Calculated properties

Formula, Theory, Remark, Result
amorphous Ti54Hf37Zr9 oxide, r2SCAN with HSE06's shift, a learned potential made the glass, computed E_Tauc 4.118 eV; n at 633 nm 2.281
a-In₇Sb₅₅Te₃₀Se₈, r2SCAN with HSE06's shift, "a learned potential made the glass; this method failed a lab check: Tauc gap, between like materials", computed E_Tauc 0.306 eV
a-Ge₃₀Si₂₃Sb₉S₃₈, r2SCAN with HSE06's shift, "a learned potential made the glass; this method failed a lab check: Tauc gap, between like materials", computed E_Tauc 0.950 eV
amorphous Si56Al30P14 oxide, r2SCAN with HSE06's shift, a learned potential made the glass, computed E_Tauc 7.142 eV; n at 633 nm 1.501
amorphous Al63Si22B15 oxide, r2SCAN with HSE06's shift, a learned potential made the glass, computed E_Tauc 6.135 eV; n at 633 nm 1.595
a-(Bi₂O₃)₀.₄₉₂(Al₂O₃)₀.₁₂₁(TiO₂)₀.₂₁(GeO₂)₀.₁₇₇, r2SCAN with HSE06's shift, a learned potential made the glass, computed E_Tauc 3.527 eV; n at 633 nm 2.253
amorphous Ge35Sb5Te60, r2SCAN with HSE06's shift, "a learned potential made the glass; this method failed a lab check: Tauc gap, between like materials", computed E_Tauc 0.359 eV
a-As₃₄Te₆₆, r2SCAN with HSE06's shift, "a learned potential made the glass; this method failed a lab check: Tauc gap, between like materials", computed E_Tauc 0.668 eV
a-(La₂O₃)₀.₃₅₆(BaO)₀.₃₅₆(Al₂O₃)₀.₁₂₆(TiO₂)₀.₁₆₃, r2SCAN with HSE06's shift, a learned potential made the glass, computed E_Tauc 4.851 eV; n at 633 nm 1.964
a-(SiO₂)₀.₆₅₉(B₂O₃)₀.₁₄₄(ZnO)₀.₁₄₄(P₂O₅)₀.₀₅₄, r2SCAN with HSE06's shift, a learned potential made the glass, computed E_Tauc 6.033 eV; n at 633 nm 1.496